Crystal	Space group	Functional	ΔE_hull [meV/atom]	E_coh per atom [eV/atom]	Density [g/cm³]
AlCr3VSe8	R3m	r²SCAN	18	3.87	5.13